Computed values

We ran r2SCAN on Ga5NP3As in R3m, rhombohedral and found that its energy of formation is -0.35 eV/atom.